Formula & Space group & Theory & Result \\
\hline
MnCo3Ge2 & P-3m1 & r2SCAN, harmonic & ω$_{upper}$/ω$_{lower}$ of the lowest phonon gap (r2SCAN, 1 if none) 1; r2SCAN-calculated energy of zero-point motion 37.5 meV/atom; vib. entropy (298 K, r2SCAN) 168.0 J/(mol K); r2SCAN harmonic volumetric specific heat at 298 K 3.251 MJ/(m³·K) \\
perovskite cadmium hafnate (CdHfO3) & - & r2SCAN, harmonic & ω$_{upper}$/ω$_{lower}$ of the lowest phonon gap (r2SCAN, 1 if none) 1.13; r2SCAN-calculated energy of zero-point motion 55.6 meV/atom; vib. entropy (298 K, r2SCAN) 123.0 J/(mol K) \\
Mn$_{2}$Y$_{2}$O$_{7}$ & Fd$\bar{3}$m & harmonic phonons (r2SCAN, with PBEsol+U's Born charges) & ω$_{upper}$/ω$_{lower}$ of the lowest phonon gap (r2SCAN, 1 if none) 1.04; r2SCAN-calculated energy of zero-point motion 70.8 meV/atom; vib. entropy (298 K, r2SCAN) 186 J/(mol K); C$_{v}$ (r2SCAN, harmonic, T = 298 K) 205 J/(mol K) \\
SbTeSe4 & P2/m & r2SCAN+rVV10, harmonic & ω$_{upper}$/ω$_{lower}$ of the lowest phonon gap (r2SCAN, 1 if none) 1; r2SCAN-calculated energy of zero-point motion 20.9 meV/atom; vib. entropy (298 K, r2SCAN) 258.6 J/(mol K) \\
SnPtO$_{4}$ & I4$_{1}$md & r2SCAN, harmonic & ω$_{upper}$/ω$_{lower}$ of the lowest phonon gap (r2SCAN, 1 if none) 1.65; r2SCAN-calculated energy of zero-point motion 74.2 meV/atom; vib. entropy (298 K, r2SCAN) 107.4 J/(mol K) \\
GaNi$_{2}$O$_{4}$ & Fd$\bar{3}$m & r2SCAN, harmonic & ω$_{upper}$/ω$_{lower}$ of the lowest phonon gap (r2SCAN, 1 if none) 1.05; r2SCAN-calculated energy of zero-point motion 63.3 meV/atom; vib. entropy (298 K, r2SCAN) 130.2 J/(mol K) \\
InCd$_{2}$CuSe$_{4}$ & I$\bar{4}$2m & r2SCAN, harmonic & ω$_{upper}$/ω$_{lower}$ of the lowest phonon gap (r2SCAN, 1 if none) 1.15; r2SCAN-calculated energy of zero-point motion 23.9 meV/atom; vib. entropy (298 K, r2SCAN) 331.2 J/(mol K) \\
Fe8Ge2Si9 & P4/mmm & r2SCAN+rVV10, harmonic & ω$_{upper}$/ω$_{lower}$ of the lowest phonon gap (r2SCAN, 1 if none) 1; r2SCAN-calculated energy of zero-point motion 55.0 meV/atom; vib. entropy (298 K, r2SCAN) 386 J/(mol K) \\
Zn4H2SCl4 & Cmc21 & r2SCAN, harmonic & ω$_{upper}$/ω$_{lower}$ of the lowest phonon gap (r2SCAN, 1 if none) 1.28; r2SCAN-calculated energy of zero-point motion 61.7 meV/atom; vib. entropy (298 K, r2SCAN) 334 J/(mol K) \\
TiNi$_{7}$Li$_{3}$O$_{11}$ & P1 & harmonic phonons (r2SCAN, with PBEsol+U's Born charges) & ω$_{upper}$/ω$_{lower}$ of the lowest phonon gap (r2SCAN, 1 if none) 1.06; r2SCAN-calculated energy of zero-point motion 63.6 meV/atom; vib. entropy (298 K, r2SCAN) 383 J/(mol K); C$_{v}$ (r2SCAN, harmonic, T = 298 K) 433 J/(mol K); r2SCAN harmonic volumetric specific heat at 298 K 3.73 MJ/(m³·K) \\
Al$_{3}$Cu$_{2}$Ba & Cmcm & r2SCAN+rVV10, harmonic & ω$_{upper}$/ω$_{lower}$ of the lowest phonon gap (r2SCAN, 1 if none) 1.02; r2SCAN-calculated energy of zero-point motion 36.3 meV/atom; vib. entropy (298 K, r2SCAN) 181.8 J/(mol K) \\
TcZr$_{3}$ & Immm & r2SCAN, harmonic & ω$_{upper}$/ω$_{lower}$ of the lowest phonon gap (r2SCAN, 1 if none) 1; r2SCAN-calculated energy of zero-point motion 27.2 meV/atom; vib. entropy (298 K, r2SCAN) 141.6 J/(mol K) \\